Calculated properties

vulcanite CuTe (space group Pmmn), (001) in-plane biaxial strain of +4.5% by optPBE-vdW (remark: doubtful) -> E$_{strained}$ − E$_{unstrained}$ 18.54 meV per atom
trigonal InGaPAs (space group P3m1), (10$\bar{1}$0) in-plane biaxial strain of +1.6% by DFT (PBEsol) -> E$_{strained}$ − E$_{unstrained}$ 4.614 meV per atom, average in-plane normal stress (+ tensile, − compressive) 1.973 GPa
GaNbO4 (space group C2/m), +4.5% biaxial strain in the (010) plane by DFT (PBEsol) -> E$_{strained}$ − E$_{unstrained}$ 39.77 meV per atom, average in-plane normal stress (+ tensile, − compressive) 9.923 GPa
2H-BaNiO3, +1.5% biaxial strain parallel to (10-10) by r2SCAN+rVV10 -> E$_{strained}$ − E$_{unstrained}$ 4.211 meV per atom, average in-plane normal stress (+ tensile, − compressive) 3.372 GPa
tetragonal UCoGa$_5$ intermetallic (space group P4/mmm), (001) in-plane biaxial strain of +0.5% by PET-MAD-S 1.6 (machine-learned potential) -> E$_{strained}$ − E$_{unstrained}$ 0.504 meV per atom, average in-plane normal stress (+ tensile, − compressive) 0.960 GPa
A15 V$_3$Au, (001) plane strained biaxially by +2.4%, remaining dimensions unchanged by DFT (r2SCAN) -> E$_{strained}$ − E$_{unstrained}$ 23.83 meV per atom, average in-plane normal stress (+ tensile, − compressive) 10.55 GPa
ScGaN2 (space group R-3m), +1% uniaxial strain along [0001] by TM -> E$_{strained}$ − E$_{unstrained}$ 1.175 meV per atom, uniaxial tensile stress (negative in compression) 3.986 GPa
trigonal Cd$_5$HgSe$_4$Te$_2$ (space group P3m1), uniaxial strain ∥ [11$\bar{2}$0]: +4.5% by rev-vdW-DF2 -> E$_{strained}$ − E$_{unstrained}$ 5.801 meV per atom, uniaxial tensile stress (negative in compression) 1.307 GPa
orthorhombic Ga$_2$Al$_2$As$_3$Sb (space group Cmm2), uniaxial strain ∥ [010]: +1% by DFT (PBEsol) -> E$_{strained}$ − E$_{unstrained}$ 0.728 meV per atom, uniaxial tensile stress (negative in compression) 0.959 GPa
chalcopyrite CuGaS$_2$, under uniaxial strain of -3% in the [110] direction, other dimensions fixed by DFT (r2SCAN) -> E$_{strained}$ − E$_{unstrained}$ 8.046 meV per atom, uniaxial tensile stress (negative in compression) -4.707 GPa
hexagonal SiO$_2$ (space group P6$_3$22), +1.12% shear deformation between [11$\bar{2}$0] and [1$\bar{1}$00] by DFT (r2SCAN) -> E$_{strained}$ − E$_{unstrained}$ 0.240 meV per atom, shear stress 0.510 GPa
tetragonal calcium iron silicide (CaFe$_2$Si$_2$) (space group I4/mmm), uniaxial strain ∥ [100]: +1% by hybrid DFT (HSE06) (remark: doubtful) -> E$_{strained}$ − E$_{unstrained}$ 0.624 meV per atom, uniaxial tensile stress (negative in compression) 0.980 GPa
RbKPdBr4 (space group Pmmm), +1.12% shear strain between [001] and [100] by PET-OMAD-S+D3(BJ) (machine-learned potential) -> E$_{strained}$ − E$_{unstrained}$ 0.138 meV per atom, shear stress 0.120 GPa
tetragonal SnSiGe$_2$ (space group P$\bar{4}$m2), (001) plane strained biaxially by -2.25%, remaining dimensions unchanged by PET-OMat-S (machine-learned potential) -> E$_{strained}$ − E$_{unstrained}$ 10.91 meV per atom, average in-plane normal stress (+ tensile, − compressive) -3.160 GPa
monoclinic Si (space group C2/m), (010) in-plane biaxial strain of +2.4% by Stillinger-Weber (force field) -> E$_{strained}$ − E$_{unstrained}$ 12.26 meV per atom, average in-plane normal stress (+ tensile, − compressive) 3.757 GPa
monoclinic beryllium cadmium selenide (BeCdSe$_2$) (space group Cm), (010) in-plane biaxial strain of -0.75% by PET-OMat-S (machine-learned potential) -> E$_{strained}$ − E$_{unstrained}$ 0.895 meV per atom, average in-plane normal stress (+ tensile, − compressive) -0.853 GPa